{"compound": "WCr₃", "space_group": "Cmcm", "method": "r²SCAN", "energy above hull [meV/atom]": 135, "cohesive energy [eV/atom]": 4.47, "states at Fermi level [per eV per atom]": 0.21, "unenhanced Sommerfeld coefficient [mJ/(mol K²)]": 1.96, "density [g/cm³]": 10.56, "formation energy with spin-orbit coupling [eV/atom]": 0.142}